B4NPAs2 (space group P-4m2) by PBEsol (remark: doubtful: the gap is so narrow that the bands may be inverted) → effective mass of electrons 0.29 m₀
KTlI2 (space group R-3m) by r2SCAN+rVV10 → effective mass of electrons 0.44 m₀
GaPSe2S2 (space group P222) by r2SCAN+rVV10 → effective mass of electrons 1.50 m₀
ICl3 (space group P-1), at 0.5 GPa by HSE06+D3 → effective mass of electrons 0.63 m₀
TlCr2RhO8 (space group P-3m1) by r2SCAN → effective mass of electrons 1.60 m₀
C2H7N3S (space group P21/c) by r2SCAN+rVV10 → effective mass of electrons 2.90 m₀
C3H16As2N2O8 (space group C2/c) by r2SCAN+rVV10 → effective mass of electrons 0.83 m₀
Lu7YO12 (space group I212121) by r2SCAN → effective mass of electrons 0.46 m₀
Sr2Cu3O4Cl2 (space group I4/mmm) by r2SCAN → effective mass of electrons 1.10 m₀
LiIn3As2S2 (space group P-4m2) by BEEF-vdW (remark: doubtful: the gap is so narrow that the bands may be inverted) → effective mass of electrons 0.04 m₀
tetragonal CsAuBr3 perovskite (space group I4/mmm), -1.6% biaxial strain in the (001) plane by revTPSS → effective mass of electrons 0.14 m₀
NiS6F2 (space group C2/m) by r2SCAN+rVV10 → effective mass of electrons 1.22 m₀
Sr2CdO3 (space group Immm) by PBEsol → effective mass of electrons 0.31 m₀
InAl4P5 (space group R3m) by r2SCAN → effective mass of electrons 0.34 m₀
12H-Na2Ba6Cr2Ru2O17 by r2SCAN → effective mass of electrons 11.00 m₀
GaAl4PAs4 (space group Imm2) by PBEsol (remark: doubtful) → effective mass of electrons 0.32 m₀
rutile PdO2 by HSE06 → effective mass of electrons 0.23 m₀
EuI2·2H2O (space group C2/c) by r2SCAN → effective mass of electrons 0.32 m₀
BiNi2BP2O10 (space group P21/m) by r2SCAN+U → effective mass of electrons 31.00 m₀
BaV(PO4)2 (space group P-1) by r2SCAN+U → effective mass of electrons 4.30 m₀
Na3SiTe3 (space group P21/c) by r2SCAN+rVV10 → effective mass of electrons 0.70 m₀
Sr2MgAsP (space group Cmc21) by r2SCAN+rVV10 → effective mass of electrons 0.40 m₀
C12H24Si3 (space group Fdd2) by r2SCAN+rVV10 → effective mass of electrons 4.00 m₀
AlNbO4 (space group P2/c) by r2SCAN → effective mass of electrons 1.45 m₀